1. orthorhombic tantalum(V) nitride: r2SCAN a-axis CTE at 300 K 5.0 ppm/K, linear thermal expansion coefficient α_b at 300 K 1.2 ppm/K, lattice thermal expansion coefficient (1/c)(dc/dT) at 300 K 5.9 ppm/K
2. YMgZn2Ga2 [P-3m1]: r2SCAN modulus of elasticity in shear 51.6 GPa, elastic modulus 126 GPa, lateral contraction ratio ν 0.22, density 5.77 g/cm³, K 72.3 GPa, universal anisotropy 0.63